Task: estimate the r2SCAN result for K3NaS4O10 (Pm).
Answer: volume of the conventional unit cell 294.8 Å³ and number of formula units Z 1